Simulation summary

Calculations on Ba6RhBi2 in P-62m with r2SCAN+rVV10 yield a unit cell volume (Z = 1) of 355.2 Å³ and a volume per atom of 39.47 Å³.
With HSE06, we obtain for tetragonal MgNa2GeO4 in I-4, No. 82 a unit cell volume of 212.8 Å³, a number of atoms in the cell of 16 and a volume per atom of 13.30 Å³.
Calculations on monoclinic V5S8 (pentavanadium octasulfide) in C2/m, No. 12 with MACE-MPA-0 (machine-learned potential) yield a unit cell volume of 425.5 Å³ and a number of atoms in the cell of 26.
With PBEsol, we obtain for monoclinic ZnCd3S2Se2 in Pm, No. 6 a unit cell volume of 199.9 Å³ and a number of atoms in the cell of 8.
Calculations on orthorhombic FeCo in Cmmm, No. 65 with PET-OMat-S (machine-learned potential) yield a unit cell volume of 45.57 Å³ and a number of formula units Z of 2.
With LAK, we obtain for cubic Hf4N in Pm-3m, No. 221 a unit cell volume of 93.93 Å³ and a number of formula units Z of 1.
With HSE06, we obtain for Au2TaSe in R-3m a unit cell volume (hexagonal axes, 12 atoms) of 242.8 Å³.
Calculations on monoclinic Ge2SiN4 in P2_1/m, No. 11 with SevenNet-l3i5 (machine-learned potential) yield a unit cell volume (Z = 2) of 167.6 Å³ and a volume per atom of 11.97 Å³.